First-principles data

Compound & Symmetry & Case & Functional & Remark & E$_f$ [eV] \\
\hline
Ag2SnGeTe4 & Fmm2 & neutral H interstitial, 32-atom cell, from the pure elements & PET-OMAD-S (machine-learned potential) & doubtful: it relaxed to a cell whose proportions differ from the given one's by over 8% & 0.43 \\